First-principles data

Compound; Symmetry; Functional; WGP extinction ratio at 248 nm [dB]; Pass-axis transmittance of the wire grid at 248 nm [%]
orthorhombic GdV2O4; Fddd; Meep, on r2SCAN+U with the gap of HSE06; 9.1; 70
trigonal In2MoO6; P321; Meep, on r2SCAN with the gap of HSE06; 28.5; 44